DFT results

[r2SCAN+rVV10] BaSrAsCl in R3m: hole mass (in the ab plane) = 2.5 m_e, hole mass (along c) = 5.7 m_e
[r2SCAN+rVV10] C in Immm: hole mass (along a) = 0.81 m_e, hole mass (along b) = 0.82 m_e, hole mass (along c) = 1.3 m_e [measured: C (diamond, Fd-3m): hole mass 1.1 m_e (single crystal, effective mass from Hall data, natural p-type, Hall measurements), hole mass 1.1 m_e (300 K)]